## orthorhombic Ca₂BiO₆As [Cmc2₁], interstitial oxygen, under the most favorable growth conditions for the defect
r2SCAN with HSE06 band edges results
remark: further charges may be stable
formation energy E_f of the defect with charge +1 for a Fermi level at the top of the valence band: 1.67 eV
formation energy E_f of the defect with charge 0 for a Fermi level at the top of the valence band: 2.30 eV
formation energy E_f of the defect with charge -1 for a Fermi level at the top of the valence band: 4.20 eV
formation energy E_f of the defect with charge -2 for a Fermi level at the top of the valence band: 5.73 eV

## SrCa2BiN [P4/mmm], Bi vacancy, in the growth that favours it most
r2SCAN+rVV10 with HSE06 band edges results
remark: further charges may be stable
formation energy E_f of the defect with charge +1 for a Fermi level at the top of the valence band: 0.11 eV
formation energy E_f of the defect with charge 0 for a Fermi level at the top of the valence band: 0.93 eV

## PtS [P42/m], Er on Pt's site, site 2e at 0 0 0.25, in the growth that favours it most
r2SCAN with HSE06 band edges results
formation energy E_f of the defect with charge +1 for a Fermi level at the top of the valence band: 0.14 eV
formation energy E_f of the defect with charge 0 for a Fermi level at the top of the valence band: 1.35 eV

## orthorhombic MgSiAsP [I2₁2₁2₁], phosphorus-on-arsenic antisite defect, under the most favorable growth conditions for the defect
r2SCAN with HSE06 band edges results
formation energy E_f of the defect with charge +2 for a Fermi level at the top of the valence band: 0.68 eV
formation energy E_f of the defect with charge 0 for a Fermi level at the top of the valence band: -0.01 eV

## Ba2ZnSb2 [Ibam], Ba on Zn's site, in the growth that favours it most
r2SCAN+rVV10 with HSE06 band edges results
formation energy E_f of the defect with charge 0 for a Fermi level at the top of the valence band: 1.82 eV

## SnS2 [R-3m], F on S's site, site 6c at 0 0 0.14, in the growth that favours it most
r2SCAN+rVV10 with HSE06 band edges results
remark: further charges may be stable
formation energy E_f of the defect with charge +1 for a Fermi level at the top of the valence band: -0.95 eV
formation energy E_f of the defect with charge -1 for a Fermi level at the top of the valence band: 3.20 eV

## triclinic In₂ZnTeSe₃ [P1], zinc vacancy, under the most favorable growth conditions for the defect
r2SCAN+rVV10 with HSE06 band edges results
formation energy E_f of the defect with charge -2 for a Fermi level at the top of the valence band: 3.11 eV

## Zn2Si2AsP3 [C2], As vacancy, in the growth that favours it most
r2SCAN with HSE06 band edges results
formation energy E_f of the defect with charge +1 for a Fermi level at the top of the valence band: 1.81 eV
formation energy E_f of the defect with charge 0 for a Fermi level at the top of the valence band: 2.52 eV
formation energy E_f of the defect with charge -1 for a Fermi level at the top of the valence band: 3.79 eV